DFT results

## NiGe (C2/m)
r²SCAN results
Ni 3d partial density of states at the Fermi level per eV per Ni atom: 0.38
Ge 4s partial density of states at the Fermi level per eV per Ge atom: 0.055
Ge 4p partial density of states at the Fermi level per eV per Ge atom: 0.22

## Sn<sub>2</sub>Pd<sub>2</sub>Ba<sub>3</sub> (Pbcm)
r²SCAN results
Ba 5d partial density of states at the Fermi level per eV per Ba atom: 0.31
Pd 4d partial density of states at the Fermi level per eV per Pd atom: 0.22
Sn 5s partial density of states at the Fermi level per eV per Sn atom: 0.018
Sn 5p partial density of states at the Fermi level per eV per Sn atom: 0.62

## Fe<sub>5</sub>Mn<sub>5</sub>Si<sub>6</sub> (Amm2)
r²SCAN results
Mn 3d partial density of states at the Fermi level per eV per Mn atom: 0.53
Fe 3d partial density of states at the Fermi level per eV per Fe atom: 0.74
Si 3p partial density of states at the Fermi level per eV per Si atom: 0.14

## La2AgAu3 (Fmmm)
r²SCAN results
La 5d partial density of states at the Fermi level per eV per La atom: 1.26
La 4f partial density of states at the Fermi level per eV per La atom: 0.16
Ag 4d partial density of states at the Fermi level per eV per Ag atom: 0.038
Au 5d partial density of states at the Fermi level per eV per Au atom: 0.060

## ZrSc<sub>2</sub>C<sub>2</sub> (R-3m)
r²SCAN results
Sc 3d partial density of states at the Fermi level per eV per Sc atom: 0.58
Zr 4d partial density of states at the Fermi level per eV per Zr atom: 0.35
C 2p partial density of states at the Fermi level per eV per C atom: 0.077

## V2MnPd9 (P4/mmm)
r²SCAN results
V 3d partial density of states at the Fermi level per eV per V atom: 1.38
Mn 3d partial density of states at the Fermi level per eV per Mn atom: 0.13
Pd 4d partial density of states at the Fermi level per eV per Pd atom: 0.53

## ordered NbW<sub>1.5</sub>Mo<sub>1.5</sub> (Immm)
r²SCAN results
Nb 4d partial density of states at the Fermi level per eV per Nb atom: 0.31
W 5d partial density of states at the Fermi level per eV per W atom: 0.34
Mo 4d partial density of states at the Fermi level per eV per Mo atom: 0.35

## Nb3Cr3C (Fd-3m)
r²SCAN results
Nb 4d partial density of states at the Fermi level per eV per Nb atom: 0.16
Cr 3d partial density of states at the Fermi level per eV per Cr atom: 0.21
C 2p partial density of states at the Fermi level per eV per C atom: 0.025

## Sn<sub>2</sub>Mg<sub>3</sub>Sr (C2/m)
r²SCAN results
Sr 4d partial density of states at the Fermi level per eV per Sr atom: 0.25
Sn 5s partial density of states at the Fermi level per eV per Sn atom: 0.044
Sn 5p partial density of states at the Fermi level per eV per Sn atom: 0.34

## V2IrPt8 (C2/m)
r²SCAN results
V 3d partial density of states at the Fermi level per eV per V atom: 1.28
Ir 5d partial density of states at the Fermi level per eV per Ir atom: 1.32
Pt 5d partial density of states at the Fermi level per eV per Pt atom: 0.69

## Mg<sub>15</sub>Sc<sub>2</sub>La<sub>2</sub> (R-3m)
r²SCAN results
La 5d partial density of states at the Fermi level per eV per La atom: 1.42
La 4f partial density of states at the Fermi level per eV per La atom: 0.13
Sc 3d partial density of states at the Fermi level per eV per Sc atom: 1.81

## Au<sub>6</sub>Mn (P4/mmm)
r²SCAN results
Mn 3d partial density of states at the Fermi level per eV per Mn atom: 0.28
Au 5d partial density of states at the Fermi level per eV per Au atom: 0.077